Simulation summary

At the r2SCAN shifted to the HSE06 gap + spin-orbit coupling level, Ba5Bi2OTe (space group P4/mmm) shows a refractive index in the long-wavelength limit of 3.02, a high-frequency dielectric constant ε∞ of 9.11, a real refractive index (589 nm) of 2.95, a long-wavelength birefringence of 0.185, a 589 nm birefringence of 0.140 and an energy at which direct absorption first reaches 1 per micrometre of 0.57 eV.

According to r2SCAN shifted to the HSE06 gap + spin-orbit coupling, Cs3BaPb2Br9 (space group #164) has a refractive index in the long-wavelength limit of 1.89, a high-frequency dielectric constant ε∞ of 3.57, a real refractive index (589 nm) of 2.00, a long-wavelength birefringence of 0.007, a 589 nm birefringence of 0.007 and an energy at which direct absorption first reaches 1 per micrometre of 2.76 eV.

According to r2SCAN shifted to the HSE06 gap, FrGdO2 (space group #194) has a refractive index in the long-wavelength limit of 2.00, a high-frequency dielectric constant ε∞ of 4.01, a real refractive index (589 nm) of 2.05, a long-wavelength birefringence of 0.073, a 589 nm birefringence of 0.074 and an Abbe coefficient of 33.

According to r2SCAN shifted to the HSE06 gap, Rb4HfO4 (space group P-1) has a refractive index in the long-wavelength limit of 1.67, a high-frequency dielectric constant ε∞ of 2.80, a real refractive index (589 nm) of 1.70, a long-wavelength birefringence of 0.010, a 589 nm birefringence of 0.011 and an Abbe coefficient of 40.

At the r2SCAN+rVV10 shifted to the HSE06 gap level, RbScPuBr6 (space group #163) shows a refractive index in the long-wavelength limit of 2.22, a high-frequency dielectric constant ε∞ of 4.95, a real refractive index (589 nm) of 1.80, a long-wavelength birefringence of 0.967, a 589 nm birefringence of 0.386 and an energy at which direct absorption first reaches 1 per micrometre of 0.84 eV.

According to r2SCAN shifted to the HSE06 gap, Zn3B7O13F boracite has a refractive index in the long-wavelength limit of 1.65, a high-frequency dielectric constant ε∞ of 2.73, a real refractive index (589 nm) of 1.67, a long-wavelength birefringence of 0.032, a 589 nm birefringence of 0.033 and an Abbe coefficient of 83.

According to r2SCAN+rVV10 shifted to the HSE06 gap, Cs5TaO4F2 (space group #38) has a refractive index in the long-wavelength limit of 1.66, a high-frequency dielectric constant ε∞ of 2.75, a real refractive index (589 nm) of 1.68, a long-wavelength birefringence of 0.007, a 589 nm birefringence of 0.008 and an Abbe coefficient of 51.

According to r2SCAN+rVV10 shifted to the HSE06 gap, TlSrLaBr6 (space group #163) has a refractive index in the long-wavelength limit of 1.81, a high-frequency dielectric constant ε∞ of 3.26, a real refractive index (589 nm) of 1.85, a long-wavelength birefringence of 0.028, a 589 nm birefringence of 0.030 and an Abbe coefficient of 28.

At the r2SCAN shifted to the HSE06 gap level, KAsO3 (space group P-1) shows a refractive index in the long-wavelength limit of 1.60, a high-frequency dielectric constant ε∞ of 2.55, a real refractive index (589 nm) of 1.61, a long-wavelength birefringence of 0.036, a 589 nm birefringence of 0.037 and an Abbe coefficient of 48.

According to r2SCAN shifted to the HSE06 gap, SrPtH3 (space group #15) has a refractive index in the long-wavelength limit of 2.63, a high-frequency dielectric constant ε∞ of 6.92, a real refractive index (589 nm) of 3.01, a long-wavelength birefringence of 0.182, a 589 nm birefringence of 0.268 and an energy at which direct absorption first reaches 1 per micrometre of 2.45 eV.

According to r2SCAN shifted to the HSE06 gap, CaRuO3 (space group Cmcm) has a refractive index in the long-wavelength limit of 2.68, a high-frequency dielectric constant ε∞ of 7.17, a real refractive index (589 nm) of 2.70, a long-wavelength birefringence of 0.660, a 589 nm birefringence of 0.861 and an energy at which direct absorption first reaches 1 per micrometre of 1.84 eV.

At the r2SCAN+rVV10 shifted to the HSE06 gap level, C10H10CuN6O6 (space group #2) shows a refractive index in the long-wavelength limit of 1.70, a high-frequency dielectric constant ε∞ of 2.90, a real refractive index (589 nm) of 1.74, a long-wavelength birefringence of 0.189, a 589 nm birefringence of 0.214 and an Abbe coefficient of 26.